Calculated properties

When Zn2Cd3TeSe4 in #44 is calculated with DFT-r2SCAN, the powder SHG coefficient is 26.8 pm/V, the largest nonlinear optical coefficient d with fundamental and second harmonic polarised in the same direction is 42.7 pm/V and the nonlinear optical Miller delta δM is 0.134 pm/V.